With r2SCAN meta-GGA, we obtain for Ti2PdC in R3m an E_above_hull of 66 meV per atom, an atomization energy per atom of 6.01 eV/atom, a Fermi-level density of states of 0.85 per eV per atom, a Sommerfeld parameter γ from the bare DOS at E_F of 8.00 mJ/(mol K²) and a crystallographic density D_x of 6.77 g/cm³.